PBEsol gives ZrTiN2 (P4/mmm) a volume per atom of 11 Å3/atom.
HSE06 predicts that Cs2Te (Pnma) has a computed direct gap Eg^dir of 2.65 eV. In experiments on it, the band gap is 3.3 eV.